Calculations on Sr2LaTaO6 (P-1) with r²SCAN yield an average volume per atom of 15.0 Å³ per atom. Calculations on cubic VN(100) on top of orthorhombic RuB2(110) with r²SCAN+rVV10 yield an ideal work of separation of 1.88 J m⁻², a shortest nearest-neighbor distance across the interface of 1.54 angstrom and a Φ(film) − Φ(substrate) of -1.67 eV. Calculations on Ca2YCu2Al7 (R-3m) with r²SCAN yield a partial DOS of Ca 3d states at E_F per eV and Ca atom of 0.42, a partial DOS of Y 4d states at E_F per eV and Y atom of 0.66, a partial DOS of Cu 3d states at E_F per eV and Cu atom of 0.070 and a partial DOS of Al 3p states at E_F per eV and Al atom of 0.27. With r²SCAN+SOC, we obtain for trigonal BaSi2 (remark: The undoped crystal's own electrons and holes change the coefficient by 10 μV/K or more up to 10²¹ per cm³ at 300 K, up to 10²¹ at 600 K and up to 10²¹ at 900 K, and the second set's often at heavier doping and lower temperature too. Those values, of which some even have their sign reversed, hang on the overlap, and on giving electrons and holes the same relaxation time. r2SCAN can close a real gap. HSE06 gives these bands no gap) a thermoelectric power of the undoped crystal at 300 K of -1 μV/K, a thermoelectric power of the undoped crystal at 600 K of -3 μV/K and a thermoelectric power of the undoped crystal at 900 K of -7 μV/K. Calculations on ScZrRuZn (P4mm) with r²SCAN yield a L* of 78, a colour parameter a* of -1, a CIELAB yellow-blue coordinate b* of 6 and a chroma (C*_ab) of 6. With r²SCANh, we obtain for CrAl35As18P18 (Pm) a ΔE_f of -0.68 eV/atom. With r²SCAN+rVV10 with HSE06 band edges, we obtain for Cl vacancy in AgAuCl4 (C2/c) (site 8f at 0.14 0.32 0.65) a no. of unpaired e⁻ (charge 0) of 1 and a no. of unpaired e⁻ (charge -1) of 0.00. Calculations on the Mg_Ga defect in chalcopyrite InGaP2 (in the growth limit that most favours this defect) with r²SCAN with HSE06 band edges yield a defect formation energy at the valence band maximum (q = +1) of 2.09 eV, a defect formation energy at the valence band maximum (q = 0) of 1.33 eV and a defect formation energy at the valence band maximum (q = -1) of 1.37 eV. Calculations on RbCeTa2O7 (P4/mmm) with r²SCAN+U yield a formation energy relative to the convex hull of 28 meV per atom and a mass density of 6.91 g/cm³. Calculations on Sr2AlWO6 (I4/mmm) with HSE yield a max abs(m) in W atomic spheres of 0.40 μB. Calculations on Sr2PuRuO6 (P21/c) with r²SCAN yield a saturation magnetization of 0.17 T and a spin polarization at the Fermi level of 100 %. With GGA-PBEsol, we obtain for Mn3FeB4 (Pm) a longitudinal sound speed in the polycrystalline material of 8.886 km/s, a speed of sound (shear waves, polycrystal) of 5.221 km/s and a Debye temperature from elastic wave velocities of 861.2 K. With r²SCAN, we obtain for CoNiGa2 (P4/mmm) a compression modulus of 179 GPa. With r²SCAN+rVV10 shifted to the HSE06 gap, we obtain for Tl2CeSbS4 (Imma) a calculated absorption edge offset above E_g of 0.00 eV, an absorption threshold for vertical transitions at α = 10 μm⁻¹ of 0.90 eV, a direct-transition absorption coefficient α(589 nm) of 5.0 per μm and an ideal solar cell efficiency η (thickness L = 0.5 μm, direct absorption) of 24.1 %. Calculations on Zr2IrP (P21/m) with r²SCAN yield a Zr 4d orbital occupancy per atom of 3.0, an occupied Zr 4d band center relative to the Fermi level of -2.49 eV, an Ir 5d orbital occupancy per atom of 7.9, an occupied Ir 5d band center relative to the Fermi level of -3.27 eV, a P 3p orbital occupancy per atom of 3.8 and an occupied P 3p band center relative to the Fermi level of -4.23 eV. With r²SCAN+U shifted to the HSE06 gap, we obtain for BiNiPuO6 (P-31c) a refractive index in the long-wavelength limit of 2.64, a high-frequency dielectric constant ε_∞ of 6.95, a refractive index at 589 nm of 3.32, a static electronic birefringence of 0.019, a birefringence at 589 nm of 0.192 and an absorption threshold for vertical transitions at α = 1 μm⁻¹ of 2.06 eV.